Calculated properties

Within TM, Ta5Au7 (C2/m, #12) (in the V5Au7 lattice) is found to have a near-Fermi-level density of states (DOS, window half-width ≈ 0.4 eV) of 0.685 states/eV per atom.

Within MS2, Zr3Ir (Pm-3n) is found to have a near-Fermi-level density of states (DOS, window half-width ≈ 0.4 eV) of 1.202 states/eV per atom.

Within HSE06+D3(BJ), NbSn2PtSe8 (P2/m, #10) is found to have a near-Fermi-level density of states (DOS, window half-width ≈ 0.4 eV) of 0.228 states/eV per atom.

Cr_V (site 2 of 3) in V5Mn6Ga (C2/m, #12) (1-in-10 replacement) was studied in PBEsol (remark: doubtful: it relaxed to a cell whose proportions differ from the given one's by over 8%), where its near-Fermi-level density of states (DOS, window half-width ≈ 0.4 eV) equals 0.663 states/eV per atom, its spin polarization near the Fermi level equals -27.36 %, its net spin magnetization integrated over the cell equals 2.762 μ_B and its largest atomic spin magnetic moment equals 0.586 μ_B.

Within HSE06, Pb_Ta in Ta4N5 (I4/m, #87) (1-in-16 replacement) is found to have a near-Fermi-level density of states (DOS, window half-width ≈ 0.4 eV) of 0.158 states/eV per atom.

PtNi6Ge (P-6m2, #187) was studied in MS-PBEl, where its near-Fermi-level density of states (DOS, window half-width ≈ 0.4 eV) equals 1.012 states/eV per atom, its spin polarization near the Fermi level equals -45.70 % and its largest atomic spin magnetic moment equals 0.576 μ_B.

Within LDA, N_O in cubic BaNbO3 (1-in-24 replacement) is found to have a near-Fermi-level density of states (DOS, window half-width ≈ 0.4 eV) of 0.257 states/eV per atom.

Within HSE06, LaZnHfAs3 (P21/m) (+2.4% uniaxial strain along [001], other dimensions held) is found to have a near-Fermi-level density of states (DOS, window half-width ≈ 0.4 eV) of 0.081 states/eV per atom.

Within r2SCAN, PtAg3 (Pm-3m) is found to have a near-Fermi-level density of states (DOS, window half-width ≈ 0.4 eV) of 0.292 states/eV per atom.

anti-CdI2-type Ta2C was studied in MS0, where its near-Fermi-level density of states (DOS, window half-width ≈ 0.4 eV) equals 0.259 states/eV per atom.

Within PBEsol, AuAg (P-6m2, #187) is found to have a near-Fermi-level density of states (DOS, window half-width ≈ 0.4 eV) of 0.284 states/eV per atom.

Within PBEsol, V_Ca (q = 0) in CaRhZn (C2/m, #12) (periodic cell with 36 atoms) (remark: doubtful: it relaxed to a cell whose proportions differ from the given one's by over 8%) is found to have a near-Fermi-level density of states (DOS, window half-width ≈ 0.4 eV) of 0.569 states/eV per atom.

V_Sn (q = 0) (site 1 of 5) in Sn5Ge4Si (Cm, #8) (periodic cell with 30 atoms) was studied in r2SCAN, where its near-Fermi-level density of states (DOS, window half-width ≈ 0.4 eV) equals 0.219 states/eV per atom.

Within GFN1-xTB (tight binding), Ag3CuBr8 (R-3m, #166) is found to have a near-Fermi-level density of states (DOS, window half-width ≈ 0.4 eV) of 0.771 states/eV per atom.

Within r2SCAN, AgAuIn4 (Pmma, #51) is found to have a near-Fermi-level density of states (DOS, window half-width ≈ 0.4 eV) of 0.320 states/eV per atom.

Zn_Ga in Ni3Ga2Al (P-3m1, #164) (1-in-12 replacement) was studied in PBEsol, where its near-Fermi-level density of states (DOS, window half-width ≈ 0.4 eV) equals 0.473 states/eV per atom.